First-principles data

r2SCAN+rVV10 predicts that (OF2)(SF6) in Cm has a cell volume (Z = 2) of 263.0 Å³.

LDA predicts that MgRuIrSn in F-43m has a cell volume (16 atoms) of 239.9 Å³ and a volume per atom of 14.99 Å³.

r2SCANh predicts that scheelite-type NaIO4 in I41/a has a unit cell volume of 331.9 Å³ and a number of formula units Z of 4.

HSEsol gives chalcopyrite CdSiAs2 a cell volume of 373.3 Å³ and a number of atoms in the cell of 16.

r²SCAN predicts that Ca2Mg2Cd2NiO7 in R-3m has a volume of the unit cell (hexagonal axes, Z = 3) of 484.7 Å³.

r²SCAN predicts that Ag2CrO4 in Pnma has a unit cell volume of 383.6 Å³ and a number of formula units Z of 4.

WC predicts that SiO2 in P1 has a unit cell volume (Z = 4) of 204.1 Å³.

r2SCAN+U predicts that AgNi2TeO6 in P1 has a cell volume V of 113.1 Å³ and a number of atoms in the cell of 10.

r²SCAN gives SrV2Sb2 in I4/mmm a volume of the conventional unit cell of 251.0 Å³ and a number of formula units Z of 2.

r²SCAN predicts that Ta2W2Ti in C2/m has a cell volume V of 168.0 Å³, a number of formula units Z of 2 and a volume per atom of 16.80 Å³.

HISS predicts that Mg5CdZn4Sn2 in I4/mmm has a cell volume V (24 atoms) of 477.7 Å³.

GGA-PBEsol gives CuNbO3 in Cc a conventional cell volume (Z = 4) of 215.8 Å³.

BEEF-vdW gives FePd in Fddd a unit cell volume of 227.0 Å³ and a number of atoms in the cell of 16.

GGA-PBEsol gives AgBaOH in P4/nmm a volume of the unit cell (8 atoms) of 123.8 Å³ and a volume per atom of 15.48 Å³.

optB88-vdW gives Cd4SSe2Te in Pmm2 a unit-cell volume of 241.6 Å³, a number of formula units Z of 1 and a volume per atom of 30.20 Å³.

r2SCAN+U gives CuCdF4 in I4/mcm a volume of the conventional unit cell of 292.1 Å³ and a number of atoms in the cell of 24.

r²SCAN gives Ca3ScSi8 in P-4m2 a unit-cell volume of 237.2 Å³, a number of formula units Z of 1 and a volume per atom of 19.77 Å³.

r2SCAN+D4 predicts that bcc Cs has a volume of the conventional unit cell of 244.2 Å³ and a number of atoms in the cell of 2.

GGA-PBE gives HfPdSi2 in Pmma a unit cell volume of 130.6 Å³, a number of formula units Z of 2 and a volume per atom of 16.32 Å³.

RPBE predicts that Ba2YInSe5 in Cmc21 has a conventional cell volume of 1166 Å³ and a number of formula units Z of 4.

EAM (force field) predicts that WMoAl4 in F222 (remark: doubtful: it relaxed to a cell whose proportions differ from the given one's by over 8%) has a cell volume V of 393.2 Å³ and a number of formula units Z of 4.

LAK predicts that K2SrP6 in P-6m2 has a volume of the conventional unit cell (9 atoms) of 243.6 Å³.

vdW-DF3-opt1 predicts that SrC2 in P4_2/mnm has a volume of the conventional unit cell (6 atoms) of 119.7 Å³.

PET-OMat-S (machine-learned potential) gives Hf2IrCu in Fm-3m a unit cell volume (Z = 4) of 277.0 Å³.